First-principles data

Task: estimate the GGA-PBEsol result for Zn₄SSe₃ (Pmmm, no. 47).
Answer: cell volume V 141.4 Å³, number of formula units Z 1 and volume per atom 17.68 Å³